crystal & symmetry & case & method & remark & result & lab value \\
\hline
V3Si2 & P4/mbm & - & DFT-r2SCAN & metallic, and in good metals electrons carry most of the heat & electronic thermal conductivity by Wiedemann Franz at 300 K (PBEsol) 11 W/(m K); bulk over shear modulus 1.39; longitudinal sound speed 8.17 km/s; transverse sound speed 4.95 km/s; mean sound speed 5.47 km/s; Debye temperature 692 K; minimum lattice thermal conductivity 1.8 W/(m K) & - \\
NbPd3Zn2 & P4/mmm & - & DFT-r2SCAN & metallic, and in good metals electrons carry most of the heat & electronic thermal conductivity by Wiedemann Franz at 300 K 48 W/(m K); bulk over shear modulus 2.57; longitudinal sound speed 5.11 km/s; transverse sound speed 2.59 km/s; mean sound speed 2.90 km/s; Debye temperature 353 K; minimum lattice thermal conductivity 0.96 W/(m K) & - \\
Sc3PdAl3Si2 & P-62m & - & DFT-r2SCAN & metallic, and in good metals electrons carry most of the heat & electronic thermal conductivity by Wiedemann Franz at 300 K 18 W/(m K); bulk over shear modulus 1.48; longitudinal sound speed 7.30 km/s; transverse sound speed 4.35 km/s; mean sound speed 4.81 km/s; Debye temperature 557 K; minimum lattice thermal conductivity 1.3 W/(m K) & - \\
SrMgAg2 & R-3m & - & DFT-r2SCAN & metallic, and in good metals electrons carry most of the heat & electronic thermal conductivity by Wiedemann Franz at 300 K 83 W/(m K); bulk over shear modulus 2.04; longitudinal sound speed 3.43 km/s; transverse sound speed 1.87 km/s; mean sound speed 2.08 km/s; Debye temperature 209 K; minimum lattice thermal conductivity 0.45 W/(m K) & - \\
C11b WSi2 & - & - & DFT-r2SCAN & metallic, and in good metals electrons carry most of the heat & electronic thermal conductivity by Wiedemann Franz at 300 K 71 W/(m K); bulk over shear modulus 1.13; longitudinal sound speed 7.19 km/s; transverse sound speed 4.59 km/s; mean sound speed 5.04 km/s; Debye temperature 631 K; minimum lattice thermal conductivity 1.6 W/(m K) & Debye temperature = 715 K \\
Ir7Ga & Fm-3m & - & DFT-r2SCAN & metallic, and in good metals electrons carry most of the heat & electronic thermal conductivity by Wiedemann Franz at 300 K 80 W/(m K); bulk over shear modulus 1.81; longitudinal sound speed 5.35 km/s; transverse sound speed 3.02 km/s; mean sound speed 3.36 km/s; Debye temperature 413 K; minimum lattice thermal conductivity 1.1 W/(m K) & - \\
ordered Zr0.5Ti0.5N & P4/mmm & at 300 K & DFT-r2SCAN & metallic, and in good metals electrons carry most of the heat; the lattice part leaves out scattering by electrons, so may be too high & electronic thermal conductivity by Wiedemann Franz at 300 K 29 W/(m K); lattice thermal conductivity 22 W/(m K); isotopically pure lattice thermal conductivity 23 W/(m K); lattice thermal conductivity in 100 nm grains 12 W/(m K); lattice thermal diffusivity 7.3 mm²/s; isochoric heat capacity 2.97 MJ/(m³ K); heat capacity weighted anharmonic linewidth percent of frequency 1.8 & - \\
LaCoIn5 & P4/mmm & - & DFT-r2SCAN & metallic, and in good metals electrons carry most of the heat & electronic thermal conductivity by Wiedemann Franz at 300 K 48 W/(m K); bulk over shear modulus 1.71; longitudinal sound speed 3.82 km/s; transverse sound speed 2.19 km/s; mean sound speed 2.43 km/s; Debye temperature 253 K; minimum lattice thermal conductivity 0.56 W/(m K) & - \\